DFT results

[DFT (r2SCAN)] CaPt2Si (space group No. 180): shear strain at the peak stress = 25 %, ideal shear strength of the (001) planes along a = 6.11 GPa